Simulation summary

Ta₂Nb₂AsP₃ in Cm; r²SCAN+SOC; cell volume: 259.8 Å³; number of formula units Z: 2
Ni₇Ge₂Si₂ in P3m1; SevenNet-l3i5 (machine-learned potential); cell volume: 132.3 Å³; number of formula units Z: 1
Pb₃Zr₂S₇ in I4/mmm; DFT (PBE); cell volume (24 atoms): 613.4 Å³; volume per atom: 25.56 Å³
Sn2CdTe3 in Fmmm; HISS; cell volume (24 atoms): 734.6 Å³
Ag₂SiSTe₂ in Cmc2₁; MS-B86bl; cell volume: 648.0 Å³; number of formula units Z: 4
NaTlO in R3̄m; DFT (LDA); cell volume (hexagonal axes): 311.8 Å³; number of formula units Z: 6
Ba₃Os₂RuRh₃P₆ in F222; DFT (r2SCAN); cell volume: 1202 Å³; number of formula units Z: 4; volume per atom: 20.03 Å³
C₁₂H₂₀N₆O₂ in P1̄; r²SCAN+rVV10; cell volume: 323.6 Å³; number of atoms in the cell: 40
L10 NiPd in P4/mmm; EAM (force field); cell volume (Z = 1): 26.27 Å³
AcOsSi₂ in P2₁/m; DFT (r2SCAN); cell volume: 163.4 Å³; number of atoms in the cell: 8
CoSe in P6₃/mmc; SevenNet-0 (machine-learned potential); cell volume (4 atoms): 58.04 Å³
YScV₂O₆ in P3̄m1; MACE-MPA-0 (machine-learned potential); cell volume (10 atoms): 123.8 Å³